DFT results

We ran r2SCAN+rVV10 on GeTiO₄ (Cmmm) and found that its unit-cell volume is 118.3 Å³ and its number of atoms in the cell is 12.

When Ni₉PtFeMn (Amm2) is calculated with r²SCAN, the unit-cell volume (Z = 2) is 272.4 Å³ and the volume per atom is 11.35 Å³.

When Ag₂BaBr₈ (I422) is calculated with PET-MAD-S 1.6 (machine-learned potential) (remark: doubtful: it relaxed to a cell whose proportions differ from the given one's by over 8%), the unit-cell volume (22 atoms) is 748.0 Å³.

We ran PET-OMat-S+D3(BJ) (machine-learned potential) on Zn₅S₃Se₂ (C2) and found that its unit-cell volume (20 atoms) is 413.5 Å³ and its volume per atom is 20.68 Å³.